{"compound": "BaAgSn", "space_group": "P63/mmc", "method": "r2SCAN", "field gradient Vzz (Ba) [×10²¹ V/m²]": -4.58, "field gradient's asymmetry (Ba)": 0.00, "quadrupole coupling size (Ba) [MHz]": 26.1, "highest NQR line (Ba) [MHz]": 13.1, "field gradient Vzz (Ag) [×10²¹ V/m²]": 10.7, "field gradient's asymmetry (Ag)": 0.00}
{"compound": "CuAsSe2", "space_group": "Cm", "method": "r2SCAN+rVV10", "quadrupole coupling size (As) [MHz]": 125, "highest NQR line (As) [MHz]": 62.7}
{"compound": "CeH2P2O6", "space_group": "P-3m1", "system": "sheet, 2 layers", "method": "HSE06+D3", "cleavage energy [J/m²]": 0.22}
{"compound": "monolayer CdPSe3 stacked on monolayer GeSe", "method": "r2SCAN+rVV10 with HSE06 band edges", "electron barrier from the lower sheet into the upper [eV]": -0.670}
{"compound": "PdTa2Se2S4", "space_group": "C2/m", "method": "r2SCAN+rVV10", "nearest neighbours (Pd–S) [Å]": 2.33, "nearest neighbours (Pd–Se) [Å]": 2.46, "nearest neighbours (Ta–S) [Å]": 2.48}
{"compound": "Sr3Au4Sn4", "space_group": "Immm", "method": "r2SCAN", "plasma frequency [eV]": 4.18, "rms Fermi velocity [×10⁵ m/s]": 6.82, "resistivity times mean free path [×10⁻¹⁶ Ω m²]": 20.1, "lowest plasma frequency [eV]": 2.48, "highest plasma frequency [eV]": 4.87, "resistivity times mean free path along best axis [×10⁻¹⁶ Ω m²]": 15.0}
{"compound": "Al2Au3NiZr2", "space_group": "P3m1", "system": "neutral Zr monovacancy (next to 6 Al, 7 Au and 1 Ni), supercell of 32 atoms", "method": "HSE06", "density of states within about 0.4 eV of the Fermi level [states/eV per atom]": 0.343}
{"compound": "KAsF4", "space_group": "C2", "method": "PET-MAD-S 1.6 (machine-learned potential)", "formation energy [eV per atom]": -2.57}